r2SCAN+rVV10 predicts that Y5Si2Te2 [Cmce] has a calculated band-gap energy of 0.0 eV.
r²SCAN predicts that divanadium pentoxide (V$_2$O$_5$) [P2$_1$/c] has a density of 3.22 g/cm3, an E$_{compound}$ − E$_{competing}$ phases of 15 meV per atom and a cohesive energy of 5.81 eV atom⁻¹. When V2O5 (orthorhombic, Pmmn) is measured, the cohesive energy is 3802 kJ/mol (atomization energy at 0 K). When V2O5 (shcherbinaite, Pmmn) is measured, the density is 3.36 g/cm³ (synthetic).
r2SCAN+U predicts that Cu$_3$Ni(OH)$_6$Br$_2$ [R$\bar{3}$m] has an EFG V$_{zz}$ (H) of 3.79 ×10²¹ V/m², a hydrogen electric field gradient (EFG) asymmetry parameter of 0.03, a magnitude of e²qQ/h at the H site of 0.262 MHz, a highest nuclear quadrupole resonance frequency of hydrogen of 0.198 MHz, an EFG V$_{zz}$ (Br) of 4.46 ×10²¹ V/m² and a bromine electric field gradient (EFG) asymmetry parameter of 0.05.
r²SCAN gives arsenopyrite-type FeAsTe (evaluated at temperature T = 300 K) a lattice thermal conductivity κ$_L$ in the a direction of 17 W/m·K, a LTC along the b-axis of 18 W/m·K and a κ$_{ph}$ ∥ c of 19 W/m·K.
r²SCAN gives MgZn2-type YbOs$_2$ a magnitude of the spin contribution to the ytterbium magnetic moment in the presence of SOC of 0.07 μB.
r²SCAN gives HfTa2Si2 [P4/mbm] a Fermi-level DOS projected onto Hf 5d orbitals (per eV per Hf atom) of 0.32, a Fermi-level DOS projected onto Ta 5d orbitals (per eV per Ta atom) of 0.29 and a Fermi-level DOS projected onto Si 3p orbitals (per eV per Si atom) of 0.045.
r²SCAN gives YHfSn [P4/nmm] an EFG V$_{zz}$ (Y) of -4.41 ×10²¹ V/m², an yttrium electric field gradient (EFG) asymmetry parameter of 0.00, an EFG V$_{zz}$ (Hf) of 2.38 ×10²¹ V/m², a hafnium electric field gradient (EFG) asymmetry parameter of 0.00, a magnitude of e²qQ/h at the Hf site of 194 MHz and a highest nuclear quadrupole resonance frequency of hafnium of 41.6 MHz.
r²SCAN gives Fe2ZrAl [Pmma] a calculated band-gap energy of 0.0 eV.
r2SCAN+rVV10 shifted to the HSE06 gap predicts that C$_{10}$H$_4$N$_2$S$_6$ [P$\bar{1}$] has a calculated offset of the absorption onset above the band gap of 0.00 eV, a direct absorption edge (α = 10 μm⁻¹) of 3.28 eV, a coefficient of direct absorption for 589 nm light of 1.7 per μm and a photovoltaic efficiency limit of a 0.5 μm film from direct optical transitions of 27.8 %.
r2SCAN + SOC gives holes in Ba4Bi2O9 [P-1] (remark: The undoped crystal's own electrons and holes change the coefficient by 10 μV/K or more up to 10¹⁸ per cm³ at 900 K, and the second set's often at heavier doping and lower temperature too. Those values hang on the gap, and on giving electrons and holes the same relaxation time. r2SCAN usually makes a gap too narrow; The holes are so heavy that they may hop rather than move in bands, which the calculation assumes) a S at carrier concentration 1e+18 cm⁻³ and T = 300 K of 702 uV/K, a S at carrier concentration 1e+19 cm⁻³ and T = 300 K of 503 uV/K, a S at carrier concentration 1e+20 cm⁻³ and T = 300 K of 304 uV/K and a S at carrier concentration 1e+21 cm⁻³ and T = 300 K of 95 uV/K.
r2SCAN+U+rVV10 gives Ca$_2$MnBr$_6$ [C2/m] a hole effective mass along b of 1.0 mₑ.
r2SCAN+U+rVV10 gives CsTlMnCl$_4$ [P2$_1$/m] a mean Bader basin volume V$_{Bader}$ of Cs of 38.2 Å3, a mean Bader basin volume V$_{Bader}$ of Tl of 30.5 Å3, a mean Bader basin volume V$_{Bader}$ of Mn of 13.2 Å3 and a mean Bader basin volume V$_{Bader}$ of Cl of 33.1 Å3.
r²SCAN gives Ca$_2$NbIr$_3$ [P6$_3$/mmc] a DOS at the Fermi level of 0.54 per eV per atom.
r2SCAN+U predicts that Mg30CoTiO32 [P4/mmm] has an atomic volume of 9 Å3/atom.
r²SCAN predicts that ThMg [P4/nmm] has a width of the hyperbolic energy window of 0.00 eV, a C*$_{ab}$ of 2, a color coordinate L* of 89, a color coordinate a* of 1, a b* color value (+ yellow, − blue) of 1 and a minimum plasma frequency over polarization directions of 3.88 eV.
r2SCAN+rVV10 predicts that a Si$_2$CN$_4$(100) (Aea2)/copper gallium telluride (110) (I$\bar{4}$2d) stack has a W$_{sep}$ of 0.801 J m⁻², a shortest nearest-neighbour distance across the interface of 1.91 angstrom and an interface dipole of 0.704 eV.
PBEsol+DMFT at 600 K with a fixed double counting, paramagnetic predicts that Fe$_3$NS$_2$ [Imm2] (double counting: fixed, bands: pbesol, kelvin: 600) has a charge gap of the paramagnetic DMFT solution of 0.0 eV, a largest long-lived local moment of the paramagnet along a single axis from dynamical mean-field theory of 2.62 μB and a maximum DMFT instantaneous local moment √⟨m_z²⟩ of 2.92 μB.
r²SCAN predicts that Ag$_2$BeSnS$_4$ [I$\bar{4}$2m] has a dimensionless Fröhlich coupling strength for electrons of 0.399, an electron polaron binding energy E$_p$ of 15 meV, a m*$_{pol}$ (electron) of 0.22 mₑ, a Fröhlich coupling constant α for holes of 0.787, a hole polaron binding energy of 29 meV and a m* (hole polaron) of 0.95 mₑ.
r²SCAN predicts that Au5In4 [C2/m] has a lightness in the CIE L*a*b* color space of 89, an a* of 0.00, a CIELAB b* (+ yellow, − blue) of 3 and a C* of 3.
PBEsol predicts that Ba3SrHf4O12 [Amm2] (+1.2% biaxial strain in the (001) plane) has a maximum first-shell bond length around oxygen of 2.109 angstrom and a (001) out-of-plane strain of -0.715 %.
DD-RSH-CAM gives the $\mathrm{Ta_{i}}$ defect in 4H-carborundum a trap level E$_t$ − E$_v$ (+1/+2) of 1.80 eV, a trap depth E$_c$ − E$_t$ (+1/+2) of 1.56 eV, a trap level E$_t$ − E$_v$ (0/+1) of 2.47 eV, a donor ionization energy (0/+1) of 0.89 eV, an acceptor ionization energy (-1/0) of 2.87 eV and a trap depth E$_c$ − E$_t$ (-1/0) of 0.49 eV.
r²SCAN gives VMn2Fe [F-43m] (remark: metallic, and in good metals electrons carry most of the heat) a B/G of 2.16, a longitudinal elastic wave velocity (v$_l$) of 4.41 km s⁻¹, a transverse sound velocity of 2.36 km s⁻¹, an average elastic wave velocity v$_m$ of 2.64 km s⁻¹, a θ$_D$ of 328 K and a minimum lattice thermal conductivity κ$_{min}$ of 0.89 W/m·K.
r²SCAN predicts that Cu$_2$Au$_4$AlSb [R$\bar{3}$m] has a calculated band-gap energy of 0.0 eV.
r²SCAN gives NiCu$_5$Zn$_2$ [Pbam] a bare conduction-electron plasma energy E$_p$ of 5.96 eV, a minimum Drude plasma frequency over polarization directions of 5.39 eV, a position of the lowest plasmon resonance of 10.76 eV, a plasmonic figure of merit −ε′/ε″ at 633 nm of 0.98, an α$_s$ (opaque sample) of 25 % and a VLT (10 nm film) of 29 %.